r²SCAN+U gives O₉Sc₄V₂ in P-3c1 a vibrational entropy (50 K) of 8 J/(mol K), a vibrational entropy (100 K) of 42 J/(mol K), a vibrational entropy (200 K) of 150 J/(mol K), a vibrational entropy (298 K) of 253 J/(mol K), a vibrational entropy (600 K) of 478 J/(mol K) and a vibrational entropy (1000 K) of 662 J/(mol K).
r²SCAN gives RuO2 in Pa-3 a vibrational entropy (50 K) of 0.9 J/(mol K), a vibrational entropy (100 K) of 6.0 J/(mol K), a vibrational entropy (200 K) of 22.8 J/(mol K), a vibrational entropy (298 K) of 41.1 J/(mol K), a vibrational entropy (600 K) of 84.0 J/(mol K) and a vibrational entropy (1000 K) of 120.0 J/(mol K).